## V3Zn [Cmmm, orthorhombic]
DFT (r2SCAN) results
magnetic moment per formula unit: 0.00 μB

## Ti2TaO6 [P-421m]
r2SCAN+U results
magnetic moment per formula unit: 1.00 μB

## O8PdSn3 [Cmmm, orthorhombic]
r2SCAN+rVV10 results
magnetic moment per formula unit: 0.00 μB

## SSe4Zn5 [R3m, rhombohedral]
HSE06+D3 results
magnetic moment per formula unit: 0.00 μB